{"formula": "strontium hexaboride", "sg": "No. 221", "xc": "AM05", "enthalpy of formation [eV atom⁻¹]": -0.4, "measured": "formation enthalpy = -50.4 kcal/mol, or -0.312 eV/atom (298 K)"}
{"formula": "BaMgSbH", "sg": "P4/nmm", "xc": "HSE06", "enthalpy of formation [eV atom⁻¹]": -0.8}
{"formula": "AsO2", "sg": "P-1", "xc": "r2SCAN+rVV10", "enthalpy of formation [eV atom⁻¹]": -1.3, "measured": "As2O4 (phase not stated): formation enthalpy = -734.3 kJ/mol (298 K)"}
{"formula": "Cr₂F₁₂Mg", "sg": "No. 2", "xc": "r2SCAN+rVV10", "enthalpy of formation [eV atom⁻¹]": -2.7}